Computed values

r2SCAN+rVV10+SOC predicts that BeCdSn2Bi4 [I-4] has a volume of the unit cell of 545.4 Å³ and a number of formula units Z of 2.

SevenNet-l3i5 (machine-learned potential) predicts that WNb3C2N2 [P3m1] has a cell volume (8 atoms) of 88.57 Å³.

PBEsol predicts that Ruddlesden-Popper strontium orthotitanate has a volume of the unit cell of 188.4 Å³, a number of formula units Z of 2 and a volume per atom of 13.46 Å³.

r2SCAN predicts that Na2LaYO4 [C2/m] has a volume of the unit cell of 238.7 Å³ and a number of formula units Z of 2.

PBEsol gives KYO2 [R-3m] a conventional cell volume (hexagonal axes) of 188.9 Å³ and a number of atoms in the cell of 12.

r2SCAN predicts that ZnHfBi [P4/nmm] has a unit cell volume of 133.8 Å³ and a number of formula units Z of 2.

PBEsol gives ordered In0.875Al0.125N [Cm] a unit cell volume of 472.3 Å³ and a number of atoms in the cell of 32.

r2SCAN predicts that Ti3Nb2N6 [Cmmm] has a volume of the unit cell of 231.4 Å³ and a number of formula units Z of 2.

r2SCAN predicts that Cr2NbWN4 [P3m1] has a unit cell volume (8 atoms) of 89.83 Å³.

r2SCAN predicts that Co8Fe4GaSi3 [Pm-3m] has a cell volume (Z = 1) of 177.1 Å³.

r2SCAN predicts that MoNi3 [Pmmn] has a conventional cell volume (Z = 2) of 92.32 Å³.

PET-OMat-S (machine-learned potential) predicts that TaNb4Mo5 [P4/mmm] has a cell volume V of 169.1 Å³ and a number of formula units Z of 1.

PBEsol gives Pt2Mo-type VNi2 [Immm] a unit cell volume (6 atoms) of 65.93 Å³ and a volume per atom of 10.99 Å³.

PET-OMAD-S+D3(BJ) (machine-learned potential) gives ordered ZnSn0.5Si0.25Ge0.25N2 [P1] a conventional cell volume of 188.9 Å³ and a number of atoms in the cell of 16.

LDA gives PbHgTe2 [P3m1] a cell volume V of 154.0 Å³ and a number of formula units Z of 1.

r2SCAN gives BaRuSi [P4/nmm] a conventional cell volume (6 atoms) of 178.9 Å³.

HISS gives Ba2CuO2Cl [R-3m] a unit cell volume (hexagonal axes) of 447.2 Å³ and a number of formula units Z of 3.

r2SCAN gives CaCuP2O7 [P21/c] a unit cell volume (44 atoms) of 517.9 Å³.

rev-vdW-DF2 gives CdSnO2 [P4mm] a unit cell volume (Z = 1) of 69.67 Å³.

rVV10 predicts that NbSnS2Se2 [P-3m1] has a volume of the conventional unit cell (6 atoms) of 138.6 Å³.

r2SCAN gives MgTi2O2 [R-3m] a volume of the conventional unit cell (hexagonal axes, 15 atoms) of 164.8 Å³.

r2SCAN gives NaLaHfZrO6 [I-4] a volume of the conventional unit cell of 267.3 Å³, a number of formula units Z of 2 and a volume per atom of 13.37 Å³.

r2SCAN gives NbVBr6 [Fm-3m] a volume of the unit cell of 1112 Å³ and a number of atoms in the cell of 32.

PBE gives indium(I) bromide [Cmcm] a volume of the conventional unit cell (8 atoms) of 273.5 Å³.

r2SCAN+SOC predicts that Ca2LaAlN [P4/mmm] has a cell volume V (5 atoms) of 122.5 Å³.

r2SCAN predicts that Hf2GaC [P63/mmc] has a conventional cell volume (Z = 2) of 129.7 Å³ and a volume per atom of 16.21 Å³.

PET-OMat-S (machine-learned potential) predicts that Ta4NbCr3C4 [Pm] has a unit cell volume of 150.2 Å³ and a number of atoms in the cell of 12.

r2SCAN predicts that PdGa2S4 [P2/c] has a unit cell volume of 293.7 Å³ and a number of formula units Z of 2.

r2SCAN+rVV10 predicts that Ru2P2Se [Pbcn] has a volume of the conventional unit cell (20 atoms) of 315.0 Å³.

PBEsol predicts that IrCuAl2 [Cmme] has a cell volume V (16 atoms) of 211.8 Å³.

PET-OMat-S+D3(BJ) (machine-learned potential) gives Y2ScInN4 [I-4m2] a volume of the unit cell of 212.2 Å³, a number of formula units Z of 2 and a volume per atom of 13.26 Å³.

SevenNet-l3i5 (machine-learned potential) gives SrCaCoMoO6 [P42/m] a unit-cell volume of 249.0 Å³ and a number of atoms in the cell of 20.